Computed values

Formula & Symmetry & Case & Functional & Remark & Result \\
\hline
KLiU2S5 & I4/mcm, tetragonal & - & r2SCAN meta-GGA & - & electrons per atom (filled shells, K 3p) 6.0; band centre from the valence band top (filled shells, K 3p) -13.76 eV; electrons per atom (filled shells, U 6d) 2.3; electrons per atom (filled shells, U 5f) 2.8; band centre from the valence band top (filled shells, U 5f) -0.83 eV; electrons per atom (filled shells, S 3p) 4.6 \\
YBiCr2O8 & F222, orthorhombic & - & r2SCAN+U & - & formation energy -2.21 eV/atom \\
Rb2NdBiS4 & P2/m & - & HSE06 hybrid DFT & 4f levels left out & calculated least direct gap 2.91 eV \\
La4CSb2 & I4/mmm, tetragonal & - & r2SCAN+rVV10 & - & permittivity at 633 nm (ε1) 8.2; permittivity at 633 nm (ε2) 8.7 \\
K3VO(CO3)(O2)2 & Cm, monoclinic & - & r2SCAN meta-GGA & - & electron density of states mass 11 m_e; effective density of conduction states at 300 K 8.9e+20 per cm³; distance to the next conduction band 0.25 eV; hole mass 34 m_e; hole density of states mass 20 m_e; effective density of valence states at 300 K 2.2e+21 per cm³ \\
PtNi6Ge & P-6m2 & spins ferromagnetic & r2SCAN meta-GGA & - & density of states within about 0.2 eV of the Fermi level 1.214 states/eV per atom; spin polarisation near the Fermi level -63.21 %; largest spin moment on one atom 0.549 μB \\
Ga12BiAs11 & P3m1, trigonal & - & r2SCAN meta-GGA & - & magnetic moment 0.00 μB/atom \\
AlF & P4/nmm & - & r2SCAN meta-GGA & - & density 3.20 g/cm³; energy above competing phases 810 meV/atom; cohesive energy 4.01 eV/atom; states at Fermi level 0.16 per eV per atom \\
MgScCu3Ag & R3m, rhombohedral & - & r2SCAN-L & - & density of states within about 0.2 eV of the Fermi level 0.535 states/eV per atom \\
TiMnCo2Ir2In2 & P-4m2, tetragonal & - & r2SCAN+SOC & - & orbital moments (spins along c, Ti) -0.001 μB; orbital moments (spins along a, Ti) -0.008 μB \\
Mg2Mn3O8 (100) surface & C2/m, monoclinic & - & the study of adsorption in HSE06 (starting from r2SCAN's structures) & - & adsorption energy of H by HSE06 -0.37 eV \\
ordered In0.5Al0.5As0.75Sb0.25 & R3m, rhombohedral & +3% uniaxial strain along [1-100] & SG4 & without LO-TO splitting & highest zone-center phonon 343 cm-1 \\
ordered Ca2PCl0.5Br0.5 & P2/m, monoclinic & - & PET-OMAD-S+D3(BJ) (machine-learned potential) & - & lowest optical phonon at the zone centre (negative if imaginary) 82.00 cm⁻¹ \\
KPbBiSe3 & P2_1/m, monoclinic & - & r2SCAN+rVV10 & - & electron effective mass 0.24 m_e \\
ordered CuAlTe1.5S0.5 & C2, monoclinic & - & r2SCAN+rVV10 & - & electron mass (at 16° from c) 0.24 m_e; electron mass (along b) 0.25 m_e; electron mass (at 16° from the normal to the bc plane) 0.31 m_e \\
Na3LiPt2O6 & C2/m & - & r2SCAN meta-GGA & - & electron density of states mass 2.4 m_e; effective density of conduction states at 300 K 9.1e+19 per cm³; distance to the next conduction band 0.39 eV; hole mass 2.3 m_e; hole density of states mass 4.7 m_e; effective density of valence states at 300 K 2.6e+20 per cm³ \\